DFT results

PbMn3P3O12 in Imma, No. 74 / r2SCAN+U / unit cell volume 957.6 Å³ / number of formula units Z 4